Ta₅Nb₂ (I4/mmm) / r2SCAN / intensity reflection coefficient at 450 nm 46 % / intensity reflection coefficient at 550 nm 41 % / intensity reflection coefficient at 633 nm 51 % / intensity reflection coefficient at 650 nm 56 %
Mn₃WO₆ (R3̄) / r2SCAN (remark: not the ground state) / computed E_g 1.15 eV